First-principles data

Within r²SCAN + spin-orbit coupling, Pd3CdO4 [Pm-3n] (remark: The undoped crystal's own electrons and holes change the coefficient by 10 μV/K or more up to 10²⁰ per cm³ at 300 K, up to 10²¹ at 600 K and up to 10²¹ at 900 K, and the second set's often at heavier doping and lower temperature too. Those values, of which some even have their sign reversed, hang on the overlap, and on giving electrons and holes the same relaxation time. r2SCAN can close a real gap) is found to have a ni(300 K) of 2e+20 cm⁻³, a ni(600 K) of 4.1e+20 cm⁻³ and a ni(900 K) of 6.4e+20 cm⁻³.
Within DFT-r2SCAN, NiBa2 [P42/mnm] is found to have a Fermi-level density of states of 0.39 per eV per atom.
Within DFT-r2SCAN, Al5Ni3La2 [Ibam] is found to have a ħω_p of 2.36 eV, a root-mean-square Fermi velocity of 3.26 ×10⁵ m/s, a ρ0λ product of 31.4 ×10⁻¹⁶ Ω m², an ωp,min of 1.76 eV, a maximum plasma frequency of 2.97 eV and a figure of merit ρλ along the optimal transport axis of 21.1 ×10⁻¹⁶ Ω m².
Within DFT-r2SCAN, PdV2Ti [P42/mmc] is found to have a max. atomic-sphere spin moment ms of 1.00 Bohr magnetons.
C16H12FIO2S [P-1] was studied in DFT-HSE06, where its calculated band gap equals 4.23 eV.
Within LAK, YSc4N5 [I4/m] is found to have a calculated Eg^dir of 1.219 eV.
Within DFT-r2SCAN, RbIrO3 [P63/mmc] is found to have a magnetic moment of 0.00 Bohr magnetons per atom.
As2TeSe2 [R3m] was studied in HSE06 + spin-orbit coupling, where its 600 K conductivity-to-relaxation-time ratio (undoped) equals 0.0097 ×10¹⁸ per Ω m s and its 900 K conductivity-to-relaxation-time ratio (undoped) equals 0.19 ×10¹⁸ per Ω m s.
HfZrTiO6 [I4mm] was studied in DFT-PBEsol, where its cell volume per atom equals 10.2 Å^3/atom.
Within r²SCAN+rVV10, Pa2SrCs2S7 [I4/mmm] is found to have a cell volume per atom of 31.4 Å^3/atom.
Within r²SCAN + spin-orbit coupling, holes in LaTeF [P63/mmc] (remark: The undoped crystal's own electrons and holes change the coefficient by 10 μV/K or more up to 10¹⁸ per cm³ at 900 K, and the second set's often at heavier doping and lower temperature too. Those values hang on the gap, and on giving electrons and holes the same relaxation time. r2SCAN usually makes a gap too narrow. HSE06 gives these bands a gap of 1.36 eV) is found to have a maximum power factor divided by relaxation time at 300 K with a Seebeck coefficient magnitude of at least 100 μV/K of 2.6 ×10¹⁰ W/(m K² s) and a maximum power factor divided by relaxation time at 600 K with a Seebeck coefficient magnitude of at least 100 μV/K of 12 ×10¹⁰ W/(m K² s).
Within DFT-r2SCAN, Ca6Pd2Sn [Immm] is found to have an average net Bader charge per Ca atom of 1.22 e, an average net Bader charge per Pd atom of -2.03 e and an average net Bader charge per Sn atom of -2.42 e.
An As_{Ge} center in Sr3GeO5 [P4/ncc] was studied in r²SCAN with HSE06 band edges, where its charge-state transition level (+/-) referenced to the VBM equals 3.16 eV and its charge-state transition level (+/-) under the CBM equals 1.46 eV.
a Ca/amorphous SiO2 stack was studied in DFT-r2SCAN (remark: a learned potential made the glass), where its effective metal work function equals 3.02 eV and its work function of the separated electrode equals 2.77 eV.
ZnRuZrSc [F-43m] was studied in DFT-r2SCAN, where its average Bader volume of Sc equals 10.7 Å³, its average Bader volume of Zr equals 14.8 Å³, its average Bader volume of Ru equals 26.3 Å³ and its average Bader volume of Zn equals 18.6 Å³.
CH8BeF4LiNO [P21/c] was studied in r²SCAN+rVV10, where its mean onsite force constant of the lithium atoms equals 94 N/m, its mean onsite force constant of the beryllium atoms equals 310 N/m, its mean onsite force constant of the carbon atoms equals 868 N/m, its mean onsite force constant of the oxygen atoms equals 544 N/m, its mean onsite force constant of the nitrogen atoms equals 1007 N/m and its mean onsite force constant of the hydrogen atoms equals 255 N/m.
Within DFT-r2SCAN, KInP2O7 [P21/c] is found to have an average net Bader charge per K atom of 0.90 e, an average net Bader charge per In atom of 2.15 e, an average net Bader charge per P atom of 3.88 e and an average net Bader charge per O atom of -1.55 e.
weberite GaNiNa2F7 was studied in r²SCAN+U, where its number of electrons in occupied 2p states per F atom equals 5.7 and its occupied F 2p band center relative to the valence band maximum equals -3.20 eV.
Ga7Pd3 [Im-3m] was studied in DFT-r2SCAN, where its shear modulus equals 46.9 GPa, its Young's modulus E equals 123 GPa, its Poisson's ratio equals 0.31, its mass per unit volume equals 7.92 g/cc, its hydrostatic bulk modulus equals 108 GPa and its Ranganathan–Ostoja-Starzewski anisotropy index equals 0.18.
Within r²SCAN+U, FeRuO4 [P21/c] is found to have an average phonon frequency of 380 cm^-1, a Debye temperature from the first moment of the phonon density of states of 730 K, a widest gap in the phonon density of states of 0 cm^-1, a vibrational zero-point energy of 70.8 meV per atom and a specific heat at constant volume at 298 K of 0.505 J/(g K).
Within DFT-r2SCAN, Li2ThSnSe4 [P2/m] (-3% biaxial strain in the (001) plane, other dimensions held) is found to have a total energy per atom referenced to zero strain of 13.75 meV per atom and a direction-averaged in-plane stress σip (positive for tension) of -3.128 GPa.
Within r²SCAN + spin-orbit coupling, holes in beta-PtO2 [Pnnm] (remark: The undoped crystal's own electrons and holes change the coefficient by 10 μV/K or more up to 10¹⁸ per cm³ at 600 K and up to 10²⁰ at 900 K, and the second set's often at heavier doping and lower temperature too. Those values, of which some even have their sign reversed, hang on the gap, and on giving electrons and holes the same relaxation time. r2SCAN usually makes a gap too narrow. HSE06 gives these bands a gap of 2.04 eV) is found to have a S (600 K, doping 1e+18 cm⁻³) of 638 μV K⁻¹, a S (600 K, doping 1e+19 cm⁻³) of 613 μV K⁻¹, a S (600 K, doping 1e+20 cm⁻³) of 418 μV K⁻¹ and a S (600 K, doping 1e+21 cm⁻³) of 226 μV K⁻¹.
Within r²SCAN+rVV10, PdKRbS2 [Imm2] is found to have an electron DOS effective mass of 3.4 m_e, a 300 K effective density of conduction-band states NC of 1.5e+20 cm⁻³, a gap to the next-higher conduction band of 2.58 eV, a hole effective mass mh* of 1.6 m_e, a mh* (DOS) of 5.8 m_e and a Nv at 300 K of 3.5e+20 cm⁻³.
SnPd [P63/mmc] was studied in DFT-r2SCAN, where its formation enthalpy equals -0.49 eV per atom.
Al5Gd3O12 garnet was studied in DFT-HSE06, where its calculated direct band gap equals 5.99 eV. Experiment gives Al5Gd3O12 (Ia-3d) an optical gap of 5.87 eV (garnet, UV/vis absorption).
Within M11, AlBP2 [Pmn21] (+2.4% uniaxial strain along [001], other dimensions held) is found to have a calculated band gap of 5.53 eV.
GdTa3O9 [Pnma] was studied in DFT-r2SCAN, where its principal component of the electric field gradient at the gadolinium site equals 18.6 ×10²¹ V/m², its electric field gradient asymmetry η at the gadolinium nucleus equals 0.65, its magnitude of e²qQ/h at the Gd site equals 572 MHz and its highest ν_NQR(Gd) equals 306 MHz.
Within r²SCAN with HSE06 band edges, an O_{F} center in HfAg2F6 [P-62m] (3f site at (0.23, 0, 0)) (remark: further charges may be stable) is found to have a 0–0 transition energy for electron capture starting from charge state 0 of 2.36 eV, an E_rel (e⁻ capture at q = 0) of 1.22 eV, an average phonon energy for electron capture in charge state 0 of 44 meV, a lower-bound estimate of the Huang–Rhys parameter S for electron trapping in charge state 0 of 27.7 and a vertical emission energy for radiative electron capture by the 0 state of 1.14 eV.
AlPtW4MoTi [Pm] was studied in r²SCAN-L, where its formation enthalpy equals -0.12 eV per atom.
RbIO3 [R3m] was studied in DFT-r2SCAN, where its Froehlich coupling parameter of the electron polaron equals 2.97, its conduction-band polaron binding energy equals 94 meV, its effective mass of the electron polaron equals 1.1 m_e, its dimensionless Fröhlich hole–phonon coupling constant equals 4.23, its polaron binding energy Ep (holes) equals 138 meV and its m_pol (holes) equals 3.6 m_e.
ZnBiAg2F8 [P2/m] was studied in DFT-r2SCAN, where its slope of Eg versus pressure equals -128 meV/GPa, its calculated band gap volume deformation potential equals 2.22 eV, its calculated volume deformation potential of the minimum direct band gap equals 2.33 eV, its log-log slope of magnetic moment versus volume equals 0.09 and its hydrostatic bulk modulus equals 17.3 GPa.
BeCo5Mn2 [Amm2] was studied in DFT-r2SCAN, where its maximum local moment m_max equals 3.11 Bohr magnetons, its μ0M equals 1.90 T, its absolute DOS spin polarization at EF equals 44 % and its lowest energy among non-FM spin configurations, referenced to FM equals 104 meV per magnetic atom.